With r2SCAN+rVV10, we obtain for K2RuBr2Cl4 (Fmmm) an electron band mass of 4.70 mₑ.